PtRuSc₂ (P4/mmm, no. 123) was studied in PBEsol, where its unit cell volume (Z = 1) equals 65.87 Å³. ZrSnS₃ (Pnma, no. 62) was studied in PBEsol, where its cell volume equals 462.2 Å³ and its number of formula units Z equals 4. Within r2SCAN, AgK₂Cl₃F₂ (P4/mmm, no. 123) is found to have a volume of the conventional unit cell (8 atoms) of 174.8 Å³ and a volume per atom of 21.85 Å³. Within LDA, CoOsAl2 (P4/mmm) is found to have a unit-cell volume (4 atoms) of 48.96 Å³.